formula; symmetry; functional; electron effective mass m* [m₀]
Br6HgIn2Zr; R3; r2SCAN+rVV10; 5.20
Br9Nb3Tl2; C2/m; r2SCAN+rVV10; 9.30
phenakite-type Be2GeO4; -; DFT (r2SCAN); 0.52
germanium diiodide; P6_3mc; r2SCAN+rVV10; 0.35